Simulation summary

| Formula | Space group | System | measured | Theory | γ_el [mJ/(mol K²)] |
|---|---|---|---|---|---|
| Fe₅CoNi | R3m | +4.5% biaxial strain in the (10-10) plane | - | PBEsol+DMFT | 107.31 |
| Pd₃Ge | I4/mcm | at 9 GPa | - | PBEsol+DMFT | 1.360 |
| Ti | Im3̄m | - | Ti (P63/mmc): Sommerfeld coefficient = 3.383 mJ/(mol K²) (low-temperature heat capacity) | PBEsol+DMFT | 6.454 |
| AgCuAuBr₄ | I4̄ | - | - | PBEsol+DMFT | 20.181 |
| TaPd | P4/nmm | -1.6% uniaxial strain along [100] | - | PBEsol+DMFT | 2.518 |
| VFeCoSn | F4̄3m | - | - | PBEsol+DMFT | 53.20 |
| NbTe4 | P4/mcc | +1.5% biaxial strain in the (100) plane, other dimensions held | - | PBEsol+DMFT | 3.325 |
| Y₃TiCo₈ | R3m | at 2.5 GPa | - | PBEsol+DMFT | 49.49 |